Computed values

SnNaP in P6_3mc, scheme: MBD-FI, parts: layers
functional: HSE06+TS (on r2SCAN+rVV10's structures)
remark: unreliable with an alkali metal
exfoliation energy in HSE06+TS: 100.8 meV/Å²

Sn2ZrO4 in I4/mmm, scheme: MBD-FI, parts: layers
functional: HSE06+TS (on r2SCAN+rVV10's structures)
exfoliation energy in HSE06+TS: 49.2 meV/Å²